DFT results

Pt₃SeS₅, substitutional Al on the Pt site (next to 6 S) in a sheet, 1 in 9; HISS (remark: doubtful); IP 7.00 eV
Zn2SnSiN4 (space group Pmn21), (010) surface, 11.2 Å film; HSE06; surface IP 5.87 eV
stannite-type Cu₂FeGeSe₄, (001) face, top layer a half-occupied layer of Cu, then 2 Se, from the bulk band edges; r2SCAN; surface IP 4.93 eV
C₄H₁₄F₂N₂O₁₀P₂U₂ (space group P1̄, #2), (001) face, top layer H (out of NHF), then NF (out of NHF) and H, from the bulk band edges; r²SCAN+rVV10; surface IP 6.51 eV
LiLa2ReO6 (space group P21/c), (001) surface, ending in 2 O over LiRe, from the bulk band edges; r2SCAN; surface IP 5.35 eV
SrCo₃(P₂O₇)₂ (space group P2₁/c, #14), (100) face, top layer O (out of PO), then a half-occupied layer of Sr, P (out of PO) and O, from the bulk band edges; HSE06; surface IP 7.40 eV
K2NiF4-type dicalcium germanate (space group I4/mmm, #139), (001) face, top layer O, then Ca, from the bulk band edges; HSE06; surface IP 5.32 eV
anti-K2NiF4-type K₄OBr₂, (101) face, top layer a half-occupied layer of K, then Br, from the bulk band edges; r²SCAN+rVV10; surface IP 2.52 eV
AsSe₂ (space group C2/m, #12), sheet, 2 layers; LDA; surface IP 5.05 eV
antifluorite potassium monoxide (space group Fm3̄m, #225), (111) face; r2SCAN; surface IP 2.03 eV
ordered InAs₀.₇₅P₀.₂₅ (space group Pmm2, #25), (001) face, top layer In, then AsP, from the bulk band edges; r²SCAN+rVV10; surface IP 4.53 eV
Ag₂CuPSe₄ (space group I4̄, #82), (110) face, top layer Se, then AgCu, from the bulk band edges; HSE06; surface IP 6.46 eV
Cu2CdGeSe3S (space group Cm), (001) surface, ending in half a plane of Cu over SeS, from the bulk band edges; r2SCAN; surface IP 4.96 eV
La₆IrO₁₂ (space group R3̄, #148), (0001) face, top layer 3 O, then 3 O and 3 La, from the bulk band edges; HSE06; surface IP 6.24 eV
SrCaZnSbAs (space group Cmc2₁, #36), (010) face, top layer Sr, then As, from the bulk band edges; r²SCAN+rVV10; surface IP 1.90 eV
Bi₂SSeI₂, substitutional Br on the I site (site 2 of 2) in a sheet, 1 in 12; PBEsol (remark: doubtful); IP 6.06 eV
K₂InCl₅·H₂O (space group Pnma, #62), (100) face, top layer Cl, then O, from the bulk band edges; HSE06; surface IP 8.52 eV
HfS₂Cl₂, substitutional I on the Cl site in a sheet, 1 in 12; LDA (remark: doubtful); IP 6.08 eV
ZrS₂Br₂, neutral S monovacancy (site 1 of 2) in a sheet, 30-atom cell; r2SCAN (remark: doubtful); IP 6.55 eV
VRuAs (space group F4̄3m, #216), (311) face, top layer V, then As, from the bulk band edges; r2SCAN; surface IP 4.84 eV
ordered AgBSe₀.₅S₁.₅ (space group C2, #5), (201̄) face, top layer a half-occupied layer of Se, then B, from the bulk band edges; HSE06; surface IP 6.16 eV
ordered Ge₀.₄₃₇₅Si₀.₅₆₂₅ (space group P1, #1), (120) face, top layer Ge₄Si₄, then Ge₃Si₅, from the bulk band edges; HSE06; surface IP 5.12 eV
Ba₂Ta₂O₇ (space group C2/m, #12), (110) face, 6.2 Å film; HSE06; surface IP 7.00 eV
barium hexafluoroplatinate(IV) (space group R3̄m, #166), (101̄0) face, top layer F, then 2 F and BaPt, from the bulk band edges; r2SCAN; surface IP 8.13 eV
Sn5STe4 (space group R-3m), (11-20) surface, 8.8 Å film; TASK; surface IP 4.48 eV
K₂ZrTe₃ (space group P2₁/c, #14), (010) face; r²SCAN+rVV10; surface IP 2.83 eV
Pr₄N₂Te₃ (space group Pnma, #62), (101) face, top layer 2 Te, then Te, from the bulk band edges; r²SCAN+rVV10 (remark: 4f levels left out); surface IP 4.32 eV
gallium orthotantalate (space group C2/m, #12), (001) face, top layer O, then O and GaO, from the bulk band edges; r2SCAN; surface IP 7.31 eV
Ba₂La₂NiTe₂O₁₂ (space group R3̄, #148), (101̄7) face, top layer a half-occupied layer of O, then O, from the bulk band edges; r²SCAN+U; surface IP 6.81 eV
ordered Hg₀.₅Cd₀.₅Se₀.₅S₀.₅ (space group R3m, #160), (112̄0) face, top layer HgCdSeS, then HgCdSeS, from the bulk band edges; r²SCAN+rVV10; surface IP 5.56 eV
Ag2Ga2Te3Se (space group C2), (001) surface, ending in Ag over Te, from the bulk band edges; r²SCAN+rVV10; surface IP 5.08 eV
m-zirconium oxide, (001) face, top layer O, then O and Zr, from the bulk band edges; r2SCAN; surface IP 7.50 eV